{"formula": "ScHf2Fe4Si4", "sg": "C2/m", "xc": "r2SCAN", "E above hull [meV atom⁻¹]": 30, "cohesive energy [eV/atom]": 5.52, "Fermi-level density of states [per eV per atom]": 0.21, "unrenormalised electronic heat capacity coefficient [mJ/(mol K²)]": 5.5, "density ρ [g/cc]": 7.63, "ΔE_f with SOC [eV/atom]": -0.603}
{"formula": "rhombohedral Hf2AsTe2", "sg": "R-3m, no. 166", "xc": "r2SCAN+rVV10", "E above hull [meV atom⁻¹]": 0.0, "cohesive energy [eV/atom]": 5.35, "Fermi-level density of states [per eV per atom]": 0.29, "unrenormalised electronic heat capacity coefficient [mJ/(mol K²)]": 3.35, "density ρ [g/cc]": 8.85, "ΔE_f with SOC [eV/atom]": -1.061}
{"formula": "CrNi15Zn4", "sg": "P4/mmm", "xc": "r2SCAN", "E above hull [meV atom⁻¹]": 13, "cohesive energy [eV/atom]": 4.05, "Fermi-level density of states [per eV per atom]": 0.67, "unrenormalised electronic heat capacity coefficient [mJ/(mol K²)]": 31.8, "density ρ [g/cc]": 9.02}
{"formula": "monoclinic CoNi2Sn4", "sg": "C2/m, no. 12", "xc": "r2SCAN", "E above hull [meV atom⁻¹]": 47, "cohesive energy [eV/atom]": 3.94, "Fermi-level density of states [per eV per atom]": 0.50, "unrenormalised electronic heat capacity coefficient [mJ/(mol K²)]": 8.19, "density ρ [g/cc]": 8.76, "ΔE_f with SOC [eV/atom]": -0.071}
{"formula": "monoclinic VCo2Ni2", "sg": "C2/m, no. 12", "xc": "r2SCAN", "E above hull [meV atom⁻¹]": 81, "cohesive energy [eV/atom]": 4.75, "Fermi-level density of states [per eV per atom]": 0.95, "unrenormalised electronic heat capacity coefficient [mJ/(mol K²)]": 11.20, "density ρ [g/cc]": 8.62}
{"formula": "orthorhombic Cu5Au", "sg": "Amm2, no. 38", "xc": "r2SCAN", "E above hull [meV atom⁻¹]": 49, "cohesive energy [eV/atom]": 3.79, "Fermi-level density of states [per eV per atom]": 0.30, "unrenormalised electronic heat capacity coefficient [mJ/(mol K²)]": 4.20, "density ρ [g/cc]": 11.29, "ΔE_f with SOC [eV/atom]": 0.012}
{"formula": "orthorhombic La2Cu3Si3", "sg": "Amm2, no. 38", "xc": "r2SCAN", "E above hull [meV atom⁻¹]": 3, "cohesive energy [eV/atom]": 4.83, "Fermi-level density of states [per eV per atom]": 0.35, "unrenormalised electronic heat capacity coefficient [mJ/(mol K²)]": 6.56, "density ρ [g/cc]": 6.14}
{"formula": "rhombohedral Mn2PdCuSb2", "sg": "R3m, no. 160", "xc": "r2SCAN", "E above hull [meV atom⁻¹]": 3, "cohesive energy [eV/atom]": 3.57, "Fermi-level density of states [per eV per atom]": 0.19, "unrenormalised electronic heat capacity coefficient [mJ/(mol K²)]": 2.70, "density ρ [g/cc]": 7.45, "ΔE_f with SOC [eV/atom]": -0.311}
{"formula": "monoclinic Na3NpTi2S6", "sg": "C2/m, no. 12", "xc": "r2SCAN", "E above hull [meV atom⁻¹]": 32, "cohesive energy [eV/atom]": 4.57, "Fermi-level density of states [per eV per atom]": 0.45, "unrenormalised electronic heat capacity coefficient [mJ/(mol K²)]": 12.6, "density ρ [g/cc]": 4.07, "ΔE_f with SOC [eV/atom]": -1.665}
{"formula": "triclinic FeAuCl5", "sg": "P-1, no. 2", "xc": "r2SCAN+U+rVV10", "E above hull [meV atom⁻¹]": 84, "Fermi-level density of states [per eV per atom]": 0.04, "unrenormalised electronic heat capacity coefficient [mJ/(mol K²)]": 0.70, "density ρ [g/cc]": 3.90, "ΔE_f with SOC [eV/atom]": -0.666}
{"formula": "hexagonal SrLa2Ge6", "sg": "P6/mmm, no. 191", "xc": "r2SCAN", "E above hull [meV atom⁻¹]": 69, "cohesive energy [eV/atom]": 4.29, "Fermi-level density of states [per eV per atom]": 0.52, "unrenormalised electronic heat capacity coefficient [mJ/(mol K²)]": 10.98, "density ρ [g/cc]": 6.02}
{"formula": "monoclinic Ti4TaIn", "sg": "C2/m, no. 12", "xc": "r2SCAN", "E above hull [meV atom⁻¹]": 50, "cohesive energy [eV/atom]": 4.93, "Fermi-level density of states [per eV per atom]": 1.02, "unrenormalised electronic heat capacity coefficient [mJ/(mol K²)]": 14.40, "density ρ [g/cc]": 7.52, "ΔE_f with SOC [eV/atom]": -0.086}
{"formula": "tetragonal NbCrPd6", "sg": "P4/mmm, no. 123", "xc": "r2SCAN", "E above hull [meV atom⁻¹]": 0.0, "cohesive energy [eV/atom]": 4.64, "Fermi-level density of states [per eV per atom]": 0.41, "unrenormalised electronic heat capacity coefficient [mJ/(mol K²)]": 7.76, "density ρ [g/cc]": 10.78}
{"formula": "monoclinic Ba2GaAl2", "sg": "C2/m, no. 12", "xc": "r2SCAN", "E above hull [meV atom⁻¹]": 80, "cohesive energy [eV/atom]": 3.14, "Fermi-level density of states [per eV per atom]": 0.60, "unrenormalised electronic heat capacity coefficient [mJ/(mol K²)]": 7.05, "density ρ [g/cc]": 4.05}
{"formula": "orthorhombic Ni2RhIr", "sg": "Pmm2, no. 25", "xc": "r2SCAN", "E above hull [meV atom⁻¹]": 52, "cohesive energy [eV/atom]": 5.43, "Fermi-level density of states [per eV per atom]": 1.15, "unrenormalised electronic heat capacity coefficient [mJ/(mol K²)]": 10.80, "density ρ [g/cc]": 13.79, "ΔE_f with SOC [eV/atom]": 0.027}
{"formula": "BaYTe2", "sg": "R-3m", "xc": "r2SCAN+rVV10", "E above hull [meV atom⁻¹]": 24, "cohesive energy [eV/atom]": 4.72, "Fermi-level density of states [per eV per atom]": 0.45, "unrenormalised electronic heat capacity coefficient [mJ/(mol K²)]": 4.28, "density ρ [g/cc]": 5.75, "ΔE_f with SOC [eV/atom]": -1.814}